Simulation summary

At the r2SCAN meta-GGA level, Ba3WO6 [R-3, #148] shows an electron Frohlich coupling of 3.21, an electron polaron binding of 205 meV, an electron polaron mass of 2.2 m_e and a mean longitudinal polar phonon of 61 meV.

At the r2SCAN+rVV10 level, Tl2BaNb2O7 [C2/m] shows an energy above hull of 0.0 meV/atom, a cohesive energy of 5.94 eV/atom, a density of 7.66 g/cm³ and a formation energy with spin-orbit coupling of -2.544 eV/atom.

At the TASK level, ordered In0.5Ga0.5P0.5Sb0.5 [P3m1, #156] shows a theoretical band gap of 0.75 eV.

According to HSE06 hybrid DFT, a substitutional Ca impurity at the Zr site paired with a substitutional Cl impurity at the O site (Ca(Zr)–Cl(O)) in baddeleyite (ZrO2) (remark: the host may rearrange around Ca_Zr–Cl_O(+2); a lower state of Ca_Zr–Cl_O(+2) may be missing; the host may rearrange around Ca_Zr(0)) has a binding energy (positive if they attract) (Ca_Zr(0) + Cl_O(+2) → Ca_Zr–Cl_O(+2)) of 1.09 eV.